First-principles data

formula & space group & case & functional & remark & result \\
\hline
triclinic ordered Ag₂Te₀.₇₅Se₀.₂₅ & P1 & p-type conduction & r2SCAN + SOC & The undoped crystal's own electrons and holes change the coefficient by 10 μV/K or more up to 10¹⁹ per cm³ at 600 K and up to 10²⁰ at 900 K, and the second set's often at heavier doping and lower temperature too. Those values, of which some even have their sign reversed, hang on the gap, and on giving electrons and holes the same relaxation time. r2SCAN usually makes a gap too narrow. HSE06 gives these bands a gap of 0.56 eV & thermopower at 600 K for a doping level of 1e+18 cm⁻³ -91 μV/K; thermopower at 600 K for a doping level of 1e+19 cm⁻³ 304 μV/K; thermopower at 600 K for a doping level of 1e+20 cm⁻³ 242 μV/K; thermopower at 600 K for a doping level of 1e+21 cm⁻³ 72 μV/K \\
tetragonal tin(IV) fluoride (SnF₄) & I4/mmm & conduction-band electrons & HSE06 + SOC & - & thermopower at 600 K for a doping level of 1e+18 cm⁻³ -510 μV/K; thermopower at 600 K for a doping level of 1e+19 cm⁻³ -314 μV/K; thermopower at 600 K for a doping level of 1e+20 cm⁻³ -136 μV/K \\
monoclinic AlBaCaF₇ & P2/c & p-type conduction & r2SCAN + SOC & The holes are so heavy that they may hop rather than move in bands, which the calculation assumes & thermopower at 600 K for a doping level of 1e+18 cm⁻³ 776 μV/K; thermopower at 600 K for a doping level of 1e+19 cm⁻³ 578 μV/K; thermopower at 600 K for a doping level of 1e+20 cm⁻³ 379 μV/K; thermopower at 600 K for a doping level of 1e+21 cm⁻³ 175 μV/K \\
Ruddlesden–Popper O₇Sr₃Ti₂ & I4/mmm & p-type conduction & HSE06 + SOC & - & thermopower at 600 K for a doping level of 1e+18 cm⁻³ 777 μV/K; thermopower at 600 K for a doping level of 1e+19 cm⁻³ 579 μV/K; thermopower at 600 K for a doping level of 1e+20 cm⁻³ 384 μV/K; thermopower at 600 K for a doping level of 1e+21 cm⁻³ 212 μV/K \\
monoclinic tantalum diarsenide (TaAs₂) & C2/m & p-type conduction & HSE06 + SOC & - & thermopower at 600 K for a doping level of 1e+18 cm⁻³ -26 μV/K; thermopower at 600 K for a doping level of 1e+19 cm⁻³ -20 μV/K; thermopower at 600 K for a doping level of 1e+20 cm⁻³ 46 μV/K; thermopower at 600 K for a doping level of 1e+21 cm⁻³ 60 μV/K \\
triclinic GaO₃PS & P1 & conduction-band electrons & r2SCAN + SOC & - & thermopower at 600 K for a doping level of 1e+18 cm⁻³ -497 μV/K; thermopower at 600 K for a doping level of 1e+19 cm⁻³ -301 μV/K; thermopower at 600 K for a doping level of 1e+20 cm⁻³ -127 μV/K \\
monoclinic O₈PdS₂ & C2/m & conduction-band electrons & r2SCAN + SOC & The undoped crystal's own electrons and holes change the coefficient by 10 μV/K or more up to 10¹⁸ per cm³ at 900 K, and the second set's often at heavier doping and lower temperature too. Those values hang on the gap, and on giving electrons and holes the same relaxation time. r2SCAN usually makes a gap too narrow. HSE06 gives these bands a gap of 2.83 eV & thermopower at 600 K for a doping level of 1e+18 cm⁻³ -752 μV/K; thermopower at 600 K for a doping level of 1e+19 cm⁻³ -554 μV/K; thermopower at 600 K for a doping level of 1e+20 cm⁻³ -357 μV/K; thermopower at 600 K for a doping level of 1e+21 cm⁻³ -169 μV/K \\
Cs2KYF6 & Fm-3m & electrons & HSE06 + SOC & - & thermopower at 600 K for a doping level of 1e+18 cm⁻³ -488 μV/K; thermopower at 600 K for a doping level of 1e+19 cm⁻³ -293 μV/K; thermopower at 600 K for a doping level of 1e+20 cm⁻³ -120 μV/K \\
rhombohedral MgSnTe₂ & R3̄m & conduction-band electrons & HSE06 + SOC & - & thermopower at 600 K for a doping level of 1e+18 cm⁻³ -104 μV/K; thermopower at 600 K for a doping level of 1e+19 cm⁻³ -133 μV/K; thermopower at 600 K for a doping level of 1e+20 cm⁻³ -166 μV/K; thermopower at 600 K for a doping level of 1e+21 cm⁻³ -62 μV/K \\
monoclinic P₂Se₆Sr₂ & P2₁/c & conduction-band electrons & HSE06 + SOC & - & thermopower at 600 K for a doping level of 1e+18 cm⁻³ -705 μV/K; thermopower at 600 K for a doping level of 1e+19 cm⁻³ -507 μV/K; thermopower at 600 K for a doping level of 1e+20 cm⁻³ -310 μV/K; thermopower at 600 K for a doping level of 1e+21 cm⁻³ -125 μV/K \\
cubic Ba₃GeO₅ & P4̄3m & p-type conduction & HSE06 + SOC & - & thermopower at 600 K for a doping level of 1e+18 cm⁻³ 824 μV/K; thermopower at 600 K for a doping level of 1e+19 cm⁻³ 626 μV/K; thermopower at 600 K for a doping level of 1e+20 cm⁻³ 428 μV/K; thermopower at 600 K for a doping level of 1e+21 cm⁻³ 228 μV/K \\
SrBi2Ta2O9 & Cmc21 & electrons & HSE06 + SOC & - & thermopower at 600 K for a doping level of 1e+18 cm⁻³ -622 μV/K; thermopower at 600 K for a doping level of 1e+19 cm⁻³ -424 μV/K; thermopower at 600 K for a doping level of 1e+20 cm⁻³ -232 μV/K; thermopower at 600 K for a doping level of 1e+21 cm⁻³ -87 μV/K \\
rhombohedral As₄CdIn₄Se & R3m & p-type conduction & r2SCAN + SOC & The undoped crystal's own electrons and holes change the coefficient by 10 μV/K or more up to 10¹⁸ per cm³ at 300 K, up to 10¹⁹ at 600 K and up to 10²⁰ at 900 K, and the second set's often at heavier doping and lower temperature too. Those values, of which some even have their sign reversed, hang on the gap, and on giving electrons and holes the same relaxation time. r2SCAN usually makes a gap too narrow. HSE06 gives these bands a gap of 0.35 eV & thermopower at 600 K for a doping level of 1e+18 cm⁻³ -84 μV/K; thermopower at 600 K for a doping level of 1e+19 cm⁻³ 160 μV/K; thermopower at 600 K for a doping level of 1e+20 cm⁻³ 144 μV/K; thermopower at 600 K for a doping level of 1e+21 cm⁻³ 70 μV/K \\
defect chalcopyrite cadmium indium telluride & I4̄ & p-type conduction & r2SCAN + SOC & - & thermopower at 600 K for a doping level of 1e+18 cm⁻³ 560 μV/K; thermopower at 600 K for a doping level of 1e+19 cm⁻³ 367 μV/K; thermopower at 600 K for a doping level of 1e+20 cm⁻³ 196 μV/K; thermopower at 600 K for a doping level of 1e+21 cm⁻³ 69 μV/K \\
BaSrNb4O12 & P4/mmm & electrons & r2SCAN + SOC & - & thermopower at 600 K for a doping level of 1e+18 cm⁻³ -658 μV/K; thermopower at 600 K for a doping level of 1e+19 cm⁻³ -461 μV/K; thermopower at 600 K for a doping level of 1e+20 cm⁻³ -270 μV/K; thermopower at 600 K for a doping level of 1e+21 cm⁻³ -107 μV/K \\
trigonal Mg₂N₂Sr & P3̄m1 & conduction-band electrons & HSE06 + SOC & - & thermopower at 600 K for a doping level of 1e+18 cm⁻³ -493 μV/K; thermopower at 600 K for a doping level of 1e+19 cm⁻³ -312 μV/K; thermopower at 600 K for a doping level of 1e+20 cm⁻³ -187 μV/K; thermopower at 600 K for a doping level of 1e+21 cm⁻³ -78 μV/K \\
CaMgSn & Pnma & electrons & HSE06 + SOC & - & thermopower at 600 K for a doping level of 1e+18 cm⁻³ -43 μV/K; thermopower at 600 K for a doping level of 1e+19 cm⁻³ -50 μV/K; thermopower at 600 K for a doping level of 1e+20 cm⁻³ -97 μV/K; thermopower at 600 K for a doping level of 1e+21 cm⁻³ -79 μV/K \\
rhombohedral AgBiS₈Y₄ & R3m & conduction-band electrons & r2SCAN + SOC & - & thermopower at 600 K for a doping level of 1e+18 cm⁻³ -623 μV/K; thermopower at 600 K for a doping level of 1e+19 cm⁻³ -426 μV/K; thermopower at 600 K for a doping level of 1e+20 cm⁻³ -241 μV/K; thermopower at 600 K for a doping level of 1e+21 cm⁻³ -101 μV/K \\
post-aragonite barium carbonate & - & p-type conduction & HSE06 + SOC & - & thermopower at 600 K for a doping level of 1e+18 cm⁻³ 755 μV/K; thermopower at 600 K for a doping level of 1e+19 cm⁻³ 557 μV/K; thermopower at 600 K for a doping level of 1e+20 cm⁻³ 360 μV/K; thermopower at 600 K for a doping level of 1e+21 cm⁻³ 176 μV/K \\
orthorhombic BaCuS₃Y & Cmcm & conduction-band electrons & r2SCAN + SOC & - & thermopower at 600 K for a doping level of 1e+18 cm⁻³ -531 μV/K; thermopower at 600 K for a doping level of 1e+19 cm⁻³ -334 μV/K; thermopower at 600 K for a doping level of 1e+20 cm⁻³ -153 μV/K; thermopower at 600 K for a doping level of 1e+21 cm⁻³ -42 μV/K \\
rhombohedral potassium niobate & R3m & p-type conduction & HSE06 + SOC & - & thermopower at 600 K for a doping level of 1e+18 cm⁻³ 815 μV/K; thermopower at 600 K for a doping level of 1e+19 cm⁻³ 617 μV/K; thermopower at 600 K for a doping level of 1e+20 cm⁻³ 419 μV/K; thermopower at 600 K for a doping level of 1e+21 cm⁻³ 221 μV/K \\
heterogenite (cobalt oxyhydroxide) & R3̄m & p-type conduction & r2SCAN+U + SOC & - & thermopower at 600 K for a doping level of 1e+18 cm⁻³ 814 μV/K; thermopower at 600 K for a doping level of 1e+19 cm⁻³ 616 μV/K; thermopower at 600 K for a doping level of 1e+20 cm⁻³ 418 μV/K; thermopower at 600 K for a doping level of 1e+21 cm⁻³ 221 μV/K \\
monoclinic AsInS & P2₁/m & conduction-band electrons & r2SCAN + SOC & The undoped crystal's own electrons and holes change the coefficient by 10 μV/K or more up to 10²⁰ per cm³ at 300 K, up to 10²⁰ at 600 K and up to 10²¹ at 900 K, and the second set's often at heavier doping and lower temperature too. Those values hang on the overlap, and on giving electrons and holes the same relaxation time. r2SCAN can close a real gap. HSE06 gives these bands no gap & thermopower at 600 K for a doping level of 1e+20 cm⁻³ -26 μV/K; thermopower at 600 K for a doping level of 1e+21 cm⁻³ -75 μV/K \\
La6MgGe2S14 & P3 & electrons & r2SCAN + SOC & - & thermopower at 600 K for a doping level of 1e+18 cm⁻³ -660 μV/K; thermopower at 600 K for a doping level of 1e+19 cm⁻³ -462 μV/K; thermopower at 600 K for a doping level of 1e+20 cm⁻³ -268 μV/K; thermopower at 600 K for a doping level of 1e+21 cm⁻³ -99 μV/K \\
hexagonal zirconium diselenide (ZrSe₂) & P6₃mc & conduction-band electrons & r2SCAN + SOC & The undoped crystal's own electrons and holes change the coefficient by 10 μV/K or more up to 10¹⁸ per cm³ at 600 K and up to 10¹⁹ at 900 K, and the second set's often at heavier doping and lower temperature too. Those values hang on the gap, and on giving electrons and holes the same relaxation time. r2SCAN usually makes a gap too narrow. HSE06 gives these bands a gap of 0.92 eV & thermopower at 600 K for a doping level of 1e+18 cm⁻³ -474 μV/K; thermopower at 600 K for a doping level of 1e+19 cm⁻³ -528 μV/K; thermopower at 600 K for a doping level of 1e+20 cm⁻³ -334 μV/K; thermopower at 600 K for a doping level of 1e+21 cm⁻³ -140 μV/K \\
trigonal Ba₃S₂Se & P3̄m1 & conduction-band electrons & HSE06 + SOC & - & thermopower at 600 K for a doping level of 1e+18 cm⁻³ -588 μV/K; thermopower at 600 K for a doping level of 1e+19 cm⁻³ -391 μV/K; thermopower at 600 K for a doping level of 1e+20 cm⁻³ -201 μV/K; thermopower at 600 K for a doping level of 1e+21 cm⁻³ -63 μV/K \\
orthorhombic O₅TaV & Pnma & conduction-band electrons & r2SCAN + SOC & - & thermopower at 600 K for a doping level of 1e+18 cm⁻³ -576 μV/K; thermopower at 600 K for a doping level of 1e+19 cm⁻³ -380 μV/K; thermopower at 600 K for a doping level of 1e+20 cm⁻³ -199 μV/K; thermopower at 600 K for a doping level of 1e+21 cm⁻³ -66 μV/K \\
defect chalcopyrite Al₂HgTe₄ & - & p-type conduction & HSE06 + SOC & - & thermopower at 600 K for a doping level of 1e+18 cm⁻³ 570 μV/K; thermopower at 600 K for a doping level of 1e+19 cm⁻³ 378 μV/K; thermopower at 600 K for a doping level of 1e+20 cm⁻³ 213 μV/K; thermopower at 600 K for a doping level of 1e+21 cm⁻³ 89 μV/K \\
Zr3O3N2 & Cm & electrons & r2SCAN + SOC & - & thermopower at 600 K for a doping level of 1e+18 cm⁻³ -648 μV/K; thermopower at 600 K for a doping level of 1e+19 cm⁻³ -450 μV/K; thermopower at 600 K for a doping level of 1e+20 cm⁻³ -254 μV/K; thermopower at 600 K for a doping level of 1e+21 cm⁻³ -76 μV/K \\
rhombohedral NP₃Sr₆ & R3̄ & conduction-band electrons & HSE06 + SOC & - & thermopower at 600 K for a doping level of 1e+18 cm⁻³ -409 μV/K; thermopower at 600 K for a doping level of 1e+19 cm⁻³ -219 μV/K; thermopower at 600 K for a doping level of 1e+20 cm⁻³ -75 μV/K \\
hexagonal AgSnTm & P6₃mc & p-type conduction & r2SCAN + SOC & The undoped crystal's own electrons and holes change the coefficient by 10 μV/K or more up to 10²⁰ per cm³ at 300 K, up to 10²¹ at 600 K and up to 10²¹ at 900 K, and the second set's often at heavier doping and lower temperature too. Those values, of which some even have their sign reversed, hang on the overlap, and on giving electrons and holes the same relaxation time. r2SCAN can close a real gap. In the DFT code and without spin-orbit coupling, HSE06 gives these bands no gap & thermopower at 600 K for a doping level of 1e+18 cm⁻³ -25 μV/K; thermopower at 600 K for a doping level of 1e+19 cm⁻³ -25 μV/K; thermopower at 600 K for a doping level of 1e+20 cm⁻³ -25 μV/K; thermopower at 600 K for a doping level of 1e+21 cm⁻³ 8 μV/K \\
HgZnTe2 & I-42d & electrons & r2SCAN + SOC & The undoped crystal's own electrons and holes change the coefficient by 10 μV/K or more up to 10¹⁸ per cm³ at 900 K, and the second set's often at heavier doping and lower temperature too. Those values hang on the gap, and on giving electrons and holes the same relaxation time. r2SCAN usually makes a gap too narrow. HSE06 gives these bands a gap of 0.79 eV & thermopower at 600 K for a doping level of 1e+18 cm⁻³ -206 μV/K; thermopower at 600 K for a doping level of 1e+19 cm⁻³ -84 μV/K \\